Computed values

At the r2SCAN+rVV10 level, CoTe (P63/mmc) shows a unit cell volume (4 atoms) of 73.32 Å³.

According to r2SCANh, scheelite-type BaMoO4 (I41/a) has a unit cell volume (24 atoms) of 400.3 Å³.